* trigonal Lu2CuAl3 in No. 156: MACE-MPA-0 (machine-learned potential) minimum optical phonon frequency ω_min at the Γ point (imaginary modes negative) 51.69 cm⁻¹
* Rh2SnBi in Pmc21: r²SCAN elastic constant C11 184 GPa, elastic constant C12 90.7 GPa, elastic constant C13 121 GPa, elastic constant C22 143 GPa, elastic constant C23 112 GPa, elastic constant C33 219 GPa
* Cu12Sb4S13 in I-43m: HSE06+D3 unit-cell parameter a 10.194 Å; vs experimental value: a = 10.327 Å (tetrahedrite)
* Bi6WO12 in R-3, electrons: r2SCAN+SOC peak relaxation-time-normalized power factor at 300 K 7.7 ×10¹⁰ W/(m K² s), peak relaxation-time-normalized power factor at 600 K 17 ×10¹⁰ W/(m K² s), peak relaxation-time-normalized power factor at 900 K 24 ×10¹⁰ W/(m K² s)